Within WC, Ba2YAgO4 (barium yttrium silver oxide) in P4/mmm, no. 123 is found to have a volume of 19.8 Å3/atom.